When the tetragonal Cu$_2$CdSnS$_4$(103)/orthorhombic CdP$_2$(100) heterointerface is calculated with r²SCAN+rVV10 with HSE06 band edges, the valence band lineup (Cu$_2$CdSnS$_4$ measured from CdP$_2$) is -0.13 eV and the conduction band lineup (Cu$_2$CdSnS$_4$ measured from CdP$_2$) is -1.17 eV.
When the tetragonal ZnSnP$_2$(101)/tetragonal ZnSnAs$_2$(101) heterointerface, fit 3 is calculated with r²SCAN+rVV10 with HSE06 band edges (remark: not checked against measurements), the valence band lineup (ZnSnP$_2$ measured from ZnSnAs$_2$) is -0.47 eV and the conduction band lineup (ZnSnP$_2$ measured from ZnSnAs$_2$) is 0.60 eV.
We ran r²SCAN+rVV10 with HSE06 band edges on R-3 CaMgC2O6(10-14) on P4/mbm KAlF4(001) and found that its valence band lineup (CaMgC$_2$O$_6$ measured from KAlF$_4$) is 0.309 eV and its conduction band lineup (CaMgC$_2$O$_6$ measured from KAlF$_4$) is -2.19 eV.
When the tetragonal HgI$_2$(001)/fluorite-type RaF$_2$(110) heterointerface is calculated with r²SCAN+rVV10 with HSE06 band edges, the valence band lineup (HgI$_2$ measured from RaF$_2$) is 3.15 eV and the conduction band lineup (HgI$_2$ measured from RaF$_2$) is -2.89 eV.
When the zinc-blende BN(110)/cubic In$_2$O$_3$(110) heterointerface is calculated with r²SCAN+rVV10 with HSE06 band edges, the valence band lineup (BN measured from In$_2$O$_3$) is 1.41 eV and the conduction band lineup (BN measured from In$_2$O$_3$) is 4.60 eV.
We ran r²SCAN+rVV10 with HSE06 band edges on the α-Li$_2$O(111)/cubic BP(111)B heterointerface and found that its valence band lineup (Li$_2$O measured from BP) is -2.60 eV and its conduction band lineup (Li$_2$O measured from BP) is 2.11 eV.
Measurements on the interface of Si with CaF2 find a conduction band offset of 2.3 eV (CaF2's edge is the higher, film, (111) face, XPS). When Fm-3m CaF2(111) on Fd-3m Si(111) is calculated with r²SCAN+rVV10 with HSE06 band edges, the valence band lineup (CaF$_2$ measured from Si) is -4.23 eV and the conduction band lineup (CaF$_2$ measured from Si) is 4.14 eV.
We ran r²SCAN+rVV10 with HSE06 band edges on the cubic BAs(110)/tetragonal Ga$_2$AsP(100) [zincblende (110)] heterointerface and found that its valence band lineup (BAs measured from Ga$_2$AsP) is 0.125 eV and its conduction band lineup (BAs measured from Ga$_2$AsP) is 0.119 eV.
When Pna21 ZnGeN2(010) on Fm-3m HfO2(110) is calculated with r²SCAN+rVV10 with HSE06 band edges, the valence band lineup (ZnGeN$_2$ measured from HfO$_2$) is 1.63 eV and the conduction band lineup (ZnGeN$_2$ measured from HfO$_2$) is -0.538 eV.
When the rhombohedral RbTbS$_2$(0001)/cubic InP(111)A heterointerface, fit 3 is calculated with r²SCAN+rVV10 with HSE06 band edges (remark: 4f levels left out), the valence band lineup (RbTbS$_2$ measured from InP) is 0.878 eV and the conduction band lineup (RbTbS$_2$ measured from InP) is 2.62 eV.
When the rhombohedral ZnGeO$_3$(0001)/rhombohedral Al$_4$C$_3$(0001) heterointerface is calculated with r²SCAN+rVV10 with HSE06 band edges, the valence band lineup (ZnGeO$_3$ measured from Al$_4$C$_3$) is -2.83 eV and the conduction band lineup (ZnGeO$_3$ measured from Al$_4$C$_3$) is -0.513 eV.
When F-43m InAs(110) on F-43m CdSe(110) is calculated with r²SCAN+rVV10 with HSE06 band edges, the valence band lineup (InAs measured from CdSe) is 0.81 eV.
Measurements on the interface of Si with Si0.5Ge0.5 find a valence band offset of 240 meV (Si0.5Ge0.5's edge is the higher, film, strained, on Si0.75Ge0.25 buffer, error 60 meV, in situ x-ray photoemission) and a conduction band offset of 30 meV (Si0.5Ge0.5's edge is the higher, film, strained, on unstrained Si (y = 0), error 60 meV, in situ x-ray photoemission). We ran r²SCAN+rVV10 with HSE06 band edges on the cubic SiGe(110)/cubic Si(110) heterointerface, fit 2 (remark: this method missed its lab check) and found that its valence band lineup (SiGe measured from Si) is 0.42 eV and its conduction band lineup (SiGe measured from Si) is 0.32 eV.
When the tetragonal ZnSnP$_2$(110)/cubic CdS(110) heterointerface is calculated with HSE06 (remark: not checked against measurements), the valence band lineup (ZnSnP$_2$ measured from CdS) is 1.03 eV and the conduction band lineup (ZnSnP$_2$ measured from CdS) is 0.64 eV.
We ran r²SCAN+rVV10 with HSE06 band edges on P42/ncm AuBr(001) on F-43m AlSb(110) and found that its valence band lineup (AuBr measured from AlSb) is -0.96 eV and its conduction band lineup (AuBr measured from AlSb) is -0.01 eV.
We ran r²SCAN+rVV10 with HSE06 band edges on the monoclinic As$_2$Se$_3$(010)/chalcopyrite MgGeAs$_2$(001) heterointerface and found that its valence band lineup (As$_2$Se$_3$ measured from MgGeAs$_2$) is -0.132 eV and its conduction band lineup (As$_2$Se$_3$ measured from MgGeAs$_2$) is 0.319 eV.
We ran r²SCAN+rVV10 with HSE06 band edges on the hexagonal Na$_3$As(0001)/cubic TiCoSb(100) heterointerface and found that its valence band lineup (Na$_3$As measured from TiCoSb) is 0.0570 eV and its conduction band lineup (Na$_3$As measured from TiCoSb) is -0.627 eV.
When the hexagonal SrIn$_2$P$_2$(0001)/tetragonal Cu$_2$CdSiTe$_4$(110) heterointerface is calculated with r²SCAN+rVV10 with HSE06 band edges, the valence band lineup (SrIn$_2$P$_2$ measured from Cu$_2$CdSiTe$_4$) is 0.13 eV and the conduction band lineup (SrIn$_2$P$_2$ measured from Cu$_2$CdSiTe$_4$) is -0.01 eV.
When the t-ZrO$_2$(100)/monoclinic InTaO$_4$(110) heterointerface is calculated with r²SCAN+rVV10 with HSE06 band edges, the valence band lineup (ZrO$_2$ measured from InTaO$_4$) is 0.408 eV and the conduction band lineup (ZrO$_2$ measured from InTaO$_4$) is 0.742 eV.
When the ferroelectric orthorhombic HfO$_2$(100)/cubic BaTe(100) heterointerface is calculated with r²SCAN+rVV10 with HSE06 band edges, the valence band lineup (HfO$_2$ measured from BaTe) is -3.18 eV and the conduction band lineup (HfO$_2$ measured from BaTe) is 0.817 eV.
When the cubic GaP(110)/cubic ZnAl$_2$O$_4$(100) heterointerface, fit 2 is calculated with r²SCAN+rVV10 with HSE06 band edges, the valence band lineup (GaP measured from ZnAl$_2$O$_4$) is 2.23 eV and the conduction band lineup (GaP measured from ZnAl$_2$O$_4$) is -1.60 eV.
When the cubic BaF$_2$(110)/zircon-type ZrSiO$_4$(100) heterointerface is calculated with r²SCAN+rVV10 with HSE06 band edges, the valence band lineup (BaF$_2$ measured from ZrSiO$_4$) is -1.50 eV and the conduction band lineup (BaF$_2$ measured from ZrSiO$_4$) is 0.846 eV.
When the orthorhombic BiInO$_3$(100)/cubic GaAs(110) heterointerface is calculated with r²SCAN+rVV10 with HSE06 band edges, the valence band lineup (BiInO$_3$ measured from GaAs) is -1.95 eV.
When P4/nmm BaZrN2(001) on C2/m Ga2O3(100) is calculated with r²SCAN+rVV10 with HSE06 band edges, the valence band lineup (BaZrN$_2$ measured from Ga$_2$O$_3$) is 2.53 eV and the conduction band lineup (BaZrN$_2$ measured from Ga$_2$O$_3$) is 0.347 eV.